{"formula": "monoclinic Rh₄Si₃As", "sg": "Pm, #6", "xc": "DFT (r2SCAN)", "conventional cell volume (8 atoms) [Å³]": 114.1}